First-principles data

Within r2SCAN with HSE06 band edges, a beryllium-on-lithium antisite in LiBeN (P2$_1$/c, no. 14) (under the most favorable growth conditions for the defect) (remark: further charges may be stable) is found to have an E$_f$(q = +1, E$_F$ = E$_{VBM}$) of -1.76 eV and an E$_f$(q = -1, E$_F$ = E$_{VBM}$) of 6.16 eV.